Calculated properties

r²SCAN, with independent particles gives Pd4As (space group P-421c) a film's extinction coefficient k at 365 nm of 2.29 and a film's refractive index n at 365 nm of 2.09. r²SCAN, with independent particles gives Au2Mg3Ca (space group Pmc21, no. 26) a film's extinction coefficient k at 365 nm of 2.67 and a film's refractive index n at 365 nm of 0.75. r²SCAN, with independent particles predicts that ordered MnCoGe0.25Si0.75 (space group Pm, no. 6) has a film's extinction coefficient k at 365 nm of 2.39 and a film's refractive index n at 365 nm of 2.34. r²SCAN with the gap of HSE06, with independent particles predicts that ordered Hf0.5Ti0.5O2 (space group P21, no. 4) has a film's extinction coefficient k at 365 nm of 0.00 and a film's refractive index n at 365 nm of 2.49. r²SCAN, with independent particles gives Ga3CuHf2 (space group P3m1, no. 156) a film's extinction coefficient k at 365 nm of 2.54 and a film's refractive index n at 365 nm of 3.35. r²SCAN, with independent particles gives Ir2Ru3Ca2B4 (space group Fmmm, no. 69) a film's extinction coefficient k at 365 nm of 1.93 and a film's refractive index n at 365 nm of 2.67. r²SCAN, with independent particles gives Bi6CaS4 (space group P-3m1, no. 164) a film's extinction coefficient k at 365 nm of 2.41 and a film's refractive index n at 365 nm of 3.79.